Ag5Cu3 (Cm, #8), neutral V(Cu) (next to 8 Ag and 4 Cu), 32-site supercell
functional: r2SCAN+rVV10
average DOS within approximately ±0.4 eV of the Fermi level: 0.272 states/eV per atom

Rh3Pd2PtO6 (C2/m)
functional: HSE06
average DOS within approximately ±0.4 eV of the Fermi level: 0.082 states/eV per atom
maximum phonon frequency at Γ (simulation cell): 722.2 cm⁻¹
mixing enthalpy with respect to R-3m RhPdO2 and R-3m RhPtO2: 4.060 meV atom⁻¹

Ag8Cu (P-31m, #162), neutral V(Ag) (next to 9 Ag and 3 Cu), 27-site supercell
functional: r²SCAN
remark: doubtful
average DOS within approximately ±0.4 eV of the Fermi level: 0.270 states/eV per atom

Co4Hf3Ga (Im-3m, #229)
functional: HSE12
average DOS within approximately ±0.4 eV of the Fermi level: 0.355 states/eV per atom
near-E_F spin polarization: 41.78 %
highest spin moment of any atom: 1.615 μB
mixing enthalpy with respect to Pm-3m CoGa and Pm-3m CoHf: -4.696 meV atom⁻¹

MgCu2SnTe4 (P-42m, #111)
functional: rMS-RPBEl
remark: doubtful: the average over energy may be far from the value at the Fermi level itself, and can even change the other way
average DOS within approximately ±0.4 eV of the Fermi level: 0.228 states/eV per atom

MnSn2 (I4/mcm)
functional: LDA
average DOS within approximately ±0.4 eV of the Fermi level: 0.736 states/eV per atom
near-E_F spin polarization: -23.69 %
highest spin moment of any atom: 2.453 μB
measured: ordered moment = 2.33 μB (for Mn)

ScIrO4 (P21/c, #14)
functional: GGA-PBEsol
average DOS within approximately ±0.4 eV of the Fermi level: 0.575 states/eV per atom

Pt3Cu2Al2 (R3m, #160), Ag(Pt) (next to 3 Al, 3 Cu and 6 Pt), doped with 8.33% silver
functional: GGA-PBEsol
average DOS within approximately ±0.4 eV of the Fermi level: 0.424 states/eV per atom

SiGe2P3 (P-1, #2)
functional: rVV10
average DOS within approximately ±0.4 eV of the Fermi level: 0.068 states/eV per atom
isotropic shear modulus μ (Hill approximation): 28.07 GPa
Young's modulus E in the Hill approximation: 68.51 GPa
maximum phonon frequency at Γ (simulation cell): 452.8 cm⁻¹
mixing enthalpy with respect to R-3m SiP and R-3m GeP: 3.496 meV atom⁻¹
ν (Hill average): 0.220

Pd4GeSi (P4/mmm)
functional: r²SCAN
average DOS within approximately ±0.4 eV of the Fermi level: 0.379 states/eV per atom

La2Pd3Ge5 (C2/c, #15), neutral V(Ge) (site 1 of 3), 40-site supercell
functional: GGA-PBEsol
average DOS within approximately ±0.4 eV of the Fermi level: 0.357 states/eV per atom

TaVSn2 (Imm2, #44)
functional: HSE06
average DOS within approximately ±0.4 eV of the Fermi level: 0.440 states/eV per atom
mixing enthalpy with respect to P6/mmm VSn and P6/mmm TaSn: 17.94 meV atom⁻¹

PdNi2Se2 (C2/m, #12), Pt(Ni), substitution level 1/16
functional: r²SCAN
average DOS within approximately ±0.4 eV of the Fermi level: 0.705 states/eV per atom

Mn6B2Si (Immm), neutral Si vacancy (10-fold site), 36-atom cell
functional: HSE06
average DOS within approximately ±0.4 eV of the Fermi level: 0.341 states/eV per atom
near-E_F spin polarization: -28.06 %
total spin magnetic moment of the cell: 68.5 μB
highest spin moment of any atom: 3.207 μB

ZrCoSi (P4/nmm, #129)
functional: r²SCAN
average DOS within approximately ±0.4 eV of the Fermi level: 0.637 states/eV per atom

W3SnS4Se4 (Pm, #6)
functional: HSE06+D3(BJ)
average DOS within approximately ±0.4 eV of the Fermi level: 0.148 states/eV per atom

FeRh4ZnIn2 (P4/mmm, #123)
functional: SOGGA
average DOS within approximately ±0.4 eV of the Fermi level: 0.455 states/eV per atom
near-E_F spin polarization: -43.91 %
highest spin moment of any atom: 3.235 μB

Mg6InSn (P4/mmm, #123), Pb(In), substitution level 1/8
functional: LDA
remark: doubtful
average DOS within approximately ±0.4 eV of the Fermi level: 0.431 states/eV per atom

MoCo2Ni (Fmmm, #69)
functional: HSE06
average DOS within approximately ±0.4 eV of the Fermi level: 0.597 states/eV per atom
isotropic shear modulus μ (Hill approximation): 134.3 GPa
Young's modulus E in the Hill approximation: 348.3 GPa
ν (Hill average): 0.296
polycrystalline longitudinal elastic wave velocity v_l: 6.775 km s⁻¹
transverse acoustic velocity v_T in polycrystalline form: 3.644 km s⁻¹

CuGaSn2O6 (R3, #146), Bi(Sn) (site 2 of 2), substitution level 1/8
functional: GGA-PBEsol
average DOS within approximately ±0.4 eV of the Fermi level: 0.449 states/eV per atom

Ni3PdPt4Pb4 (I4mm, #107), +3% (100) biaxial strain
functional: TM
average DOS within approximately ±0.4 eV of the Fermi level: 0.797 states/eV per atom

La2Cu2O5 (Pbam, #55), Ta(Cu), substitution level 1/8
functional: optB88-vdW
remark: doubtful: the average over energy may be far from the value at the Fermi level itself, and can even change the other way
average DOS within approximately ±0.4 eV of the Fermi level: 0.189 states/eV per atom

LaIrPdGa2 (P4/nmm, #129), neutral V(Pd), 30-site supercell
functional: AM05
average DOS within approximately ±0.4 eV of the Fermi level: 0.672 states/eV per atom

Hf2Zr4TiVN4 (Imm2, #44)
functional: HSE06
average DOS within approximately ±0.4 eV of the Fermi level: 0.360 states/eV per atom